DFT results

Boltzmann equation in r2SCAN run on Zn13Sb8As2 (space group C2), temperature: 300 finished: average frequency-normalised phonon linewidth at 300 K (Boltzmann transport, r2SCAN) = 9.41 %
r2SCAN run on Ag2SiS3 (space group Cmc2_1) finished: ε(0) = 9.3
r2SCAN + SOC run on BaMgBiF (space group P4/nmm) (remark: The undoped crystal's own electrons and holes change the coefficient by 10 μV/K or more up to 10¹⁸ per cm³ at 900 K, and the second set's often at heavier doping and lower temperature too. Those values hang on the gap, and on giving electrons and holes the same relaxation time. r2SCAN usually makes a gap too narrow. HSE06 gives these bands a gap of 0.90 eV) finished: undoped Seebeck coefficient at 600 K in the density-of-states scattering model = -342 μV/K, undoped Seebeck coefficient at 900 K in the density-of-states scattering model = -216 μV/K
r2SCAN run on Ba3Ag9Au2 (space group Immm) finished: worst-axis resistivity scaling figure of merit ρ0 × λ = 26.3 ×10⁻¹⁶ Ω m²
r2SCAN run on Zr6RhSn2 (space group P-62m) finished: Sn 5p electron count per atom (filled states) = 3.0, occupied Sn 5p band centre relative to EF = -2.68 eV
HSE06 run on TiPtAl (space group P6_3/mmc), +2.4% uniaxial strain along [11-20] finished: calculated electronic band gap = 0.00 eV
r2SCAN run on Cu12Zn3Ga (space group P4/mmm) finished: Cu 3d electron count per atom (filled states) = 9.8, occupied Cu 3d band centre relative to EF = -3.29 eV, Zn 3d electron count per atom (filled states) = 10, occupied Zn 3d band centre relative to EF = -7.74 eV, Ga 4s electron count per atom (filled states) = 1.4, occupied Ga 4s band centre relative to EF = -7.14 eV
r2SCAN run on MgCu5Al2 (space group P4/mmm) (remark: metallic, and in good metals electrons carry most of the heat) finished: ratio of bulk modulus to shear modulus = 2.22, compressional wave velocity = 5.57 km s⁻¹, speed of sound (transverse waves) = 2.95 km s⁻¹, Debye-averaged speed of sound = 3.30 km s⁻¹, θD = 418 K, κL,min = 1.2 W/(m K)
DD-RSH-CAM run on Bi14O16(SeO4)5 (space group C2), O vacancy (V_O), site 4c at 0.23 0.22 0.31 (remark: further charges may be stable) finished: trap level Et − Ev (2+/0) = 3.35 eV, trap depth Ec − Et (2+/0) = 1.39 eV
GW (G0W0@r2SCAN) run on Sc2GeO5 (space group C2/c) finished: calculated lowest direct bandgap = 7.15 eV, Z_VBM = 0.77, quasiparticle residue at the bottom of the conduction band = 0.81, calculated energy gap including spin-orbit interaction = 7.12 eV, calculated SOC-corrected minimum direct gap = 7.15 eV
r2SCAN run on TiW2Rh9 (space group P4/mmm) finished: calculated energy gap including spin-orbit interaction = 0.00 eV
r2SCAN run on Ba4Bi3MgO12 (space group Im-3m) finished: E_form = -2.12 eV per atom